compound; symmetry; functional; k at 193 nm
rhombohedral AuAlS2 (gold aluminum sulfide); R3m, #160; GGA-PBEsol; 2.159